r2SCAN predicts that ZrNbAs (space group Pmmn) has an energy above the convex hull of 61 meV atom⁻¹, an E<sub>coh</sub> per atom of 5.93 eV atom⁻¹, a N(E<sub>F</sub>) of 0.52 per eV per atom, an unrenormalized Sommerfeld coefficient γ<sub>0</sub> of 3.66 mJ/(mol K²) and a mass per unit volume of 7.80 g/cm^3.
r2SCAN+U gives Sr<sub>2</sub>TaVO<sub>6</sub> (space group I4/m) a constant-volume heat capacity (Cv, 50 K) of 36 J/(mol K), a constant-volume heat capacity (Cv, 100 K) of 92 J/(mol K), a constant-volume heat capacity (Cv, 200 K) of 163 J/(mol K), a constant-volume heat capacity (Cv, 298 K) of 198 J/(mol K), a constant-volume heat capacity (Cv, 600 K) of 233 J/(mol K) and a constant-volume heat capacity (Cv, 1000 K) of 243 J/(mol K).